Computed values

| Crystal | Symmetry | System | Theory | Remark | Result |
|---|---|---|---|---|---|
| K2BaSnTe4 | I-42m | - | r2SCAN+rVV10 | - | electric field gradient (EFG) Vzz at potassium nuclei -1.59 ×10²¹ V/m²; η of the EFG at K 0.37; magnitude of e²qQ/h at the K site 2.32 MHz; highest K NQR frequency 1.18 MHz; electric field gradient (EFG) Vzz at barium nuclei -8.36 ×10²¹ V/m²; η of the EFG at Ba 0.00 |
| Sr9HO8 (1 1 0) | I4/mmm | - | r2SCAN+rVV10 | - | vacuum work function 3.0 eV |
| Y3Pt2Zn4 | C2/m | - | r²SCAN | - | cell volume per atom 20 Å³ per atom |
| Bi3(TeO6)(BO3) | P63 | Te vacancy | r2SCAN with HSE06 band edges | - | transition level ε(4+/3+) measured from the VBM 0.85 eV; transition level ε(4+/3+) measured down from the CBM 3.17 eV; transition level ε(1-/2-) measured from the VBM 1.56 eV; transition level ε(1-/2-) measured down from the CBM 2.47 eV; transition level ε(2-/4-) measured from the VBM 1.80 eV; transition level ε(2-/4-) measured down from the CBM 2.23 eV |
| Sc4Co2PdZn | R-3m | - | r²SCAN | - | K0 98 GPa |
| monoclinic hafnium dioxide | - | nearest-neighbor S(O)–Cu(i) pair | PBE0 | S_O–Cu_i(+6) may not be converged; a level of S_O–Cu_i may be missing | transition level ε(6+/4+) measured from the VBM 1.41 eV |
| Ba2Mg2P3 | C2/m | - | r2SCAN+SOC | The undoped crystal's own electrons and holes change the coefficient by 10 μV/K or more up to 10¹⁸ per cm³ at 600 K and up to 10¹⁹ at 900 K, and the second set's often at heavier doping and lower temperature too. Those values, of which some even have their sign reversed, hang on the gap, and on giving electrons and holes the same relaxation time. r2SCAN usually makes a gap too narrow. HSE06 gives these bands a gap of 0.94 eV | undoped electrical conductivity over relaxation time along the best-conducting direction at 300 K 7.6e-05 ×10¹⁸ per Ω m s; undoped electrical conductivity over relaxation time along the best-conducting direction at 600 K 0.059 ×10¹⁸ per Ω m s; undoped electrical conductivity over relaxation time along the best-conducting direction at 900 K 0.63 ×10¹⁸ per Ω m s; undoped conductivity-to-relaxation-time ratio in the second most conductive principal direction at 300 K 2.1e-05 ×10¹⁸ per Ω m s; undoped conductivity-to-relaxation-time ratio in the second most conductive principal direction at 600 K 0.014 ×10¹⁸ per Ω m s; undoped conductivity-to-relaxation-time ratio in the second most conductive principal direction at 900 K 0.13 ×10¹⁸ per Ω m s |
| EuCu(SeO3)2 | C2/c | - | r2SCAN+U | - | Eu 5d partial density of states at the Fermi level per eV per Eu atom 0.030; Eu 4f partial density of states at the Fermi level per eV per Eu atom 4.46; Cu 3d partial density of states at the Fermi level per eV per Cu atom 1.44; Se 4p partial density of states at the Fermi level per eV per Se atom 0.019; O 2p partial density of states at the Fermi level per eV per O atom 0.10 |
| Zn2Sn2AsP3 | C2 | As(P), 4c site at fractional coordinates (0.25, 0.26, 0.77), growth optimized for forming this defect | r2SCAN with HSE06 band edges | - | formation energy (EF = Eg/2) 0.03 eV |
| SrMn5As3 | Cmcm | - | r²SCAN | - | mean atoms-in-molecules (AIM) basin volume for Sr 19.5 Å3; mean atoms-in-molecules (AIM) basin volume for Mn 13.8 Å3; mean atoms-in-molecules (AIM) basin volume for As 25.0 Å3 |
| C10H14B2CdCl4N2O4 | P-1 | V(H), Wyckoff site 2i, x = 0.47, y = 0.52, z = 0.9 | DD-RSH-CAM | - | transition level ε(1+/0) measured from the VBM 4.29 eV; transition level ε(1+/0) measured down from the CBM 1.29 eV; transition level ε(0/1-) measured from the VBM 4.33 eV; transition level ε(0/1-) measured down from the CBM 1.25 eV |
| Cu12SnSi5O18 | P1 | - | B3LYP | - | theoretical band gap 1.9 eV |
| PdAu5Ag4 | Cmmm | - | EAM (force field) | - | K0 142 GPa |
| MgMnSc4S8 | R3m | temp. 300 K | r²SCAN | - | frequency ω at which the normalized cumulative κL of 100 nm grains reaches 50% 61 cm⁻¹; frequency ω at which the normalized cumulative κL of 100 nm grains reaches 90% 163 cm⁻¹ |
| wurtzite aluminium nitride | - | Cl(N), at the chemical potential limit most favorable to the defect | r2SCAN with HSE06 band edges | - | ΔEf(q = +2) with the Fermi energy at the VBM -2.85 eV |
| K2MgGeS4 | C2 | - | GGA-PBEsol | - | cell volume per atom 26 Å³ per atom |
| melt-quenched amorphous Se0.79Si0.14In0.07 | - | - | r2SCAN with HSE06's shift | a learned potential made the glass | n at 1550 nm 2.529 |
| crystalline MoOs gate on amorphous ZrO2, with 2 interfacial O atoms per nm² | - | - | r2SCAN with HSE06 band edges | a learned potential made the glass; doubtful | hole injection barrier 3.547 eV |
| Sr2PdRhN2 | Pmmm | - | r²SCAN | - | Sr 4d partial density of states at the Fermi level per eV per Sr atom 0.15; Pd 4d partial density of states at the Fermi level per eV per Pd atom 0.49; Rh 4d partial density of states at the Fermi level per eV per Rh atom 0.48; N 2p partial density of states at the Fermi level per eV per N atom 0.39 |
| In4NP2Bi | P3m1 | - | PET-MAD-S 1.6 (machine-learned potential) | - | cell volume per atom 25 Å³ per atom |
| Tl4MoF7 | C2/m | - | r2SCAN+U | - | cell volume per atom 21 Å³ per atom |
| SbTeCl | P3m1 | - | r2SCAN shifted to the HSE06 gap+SOC | - | theoretical absorption onset relative to the band gap 0.21 eV; direct absorption edge (α = 10 μm⁻¹) 2.10 eV; direct optical absorption coefficient α at λ = 589 nm 10 per μm; photovoltaic efficiency limit of a 0.5 μm film from direct optical transitions 27.1 % |
| Sr3Ag4Al2 | C2/m | - | r²SCAN | - | electric field gradient (EFG) Vzz at aluminum nuclei 1.88 ×10²¹ V/m²; η of the EFG at Al 0.60; magnitude of e²qQ/h at the Al site 6.68 MHz; highest Al NQR frequency 1.89 MHz |
| Nb2CrFe3 | P6_3/mmc | - | GGA-PBEsol | - | K0 248 GPa |